First-principles data

- Pb4Zr2Sb2O13 [Imm2]: PET-MAD-S 1.6 (machine-learned potential) conventional cell volume (Z = 2) 612.2 Å³
- Co3Mn5O16 [No. 8]: r2SCAN+U conventional cell volume 469.9 Å³, number of formula units Z 2, volume per atom 9.790 Å³
- MnCuCoAl [F-43m]: DFT (LDA) conventional cell volume 181.3 Å³, number of atoms in the cell 16
- Ta2Ni2RuSi [No. 63]: DFT-r2SCAN conventional cell volume (Z = 4) 322.8 Å³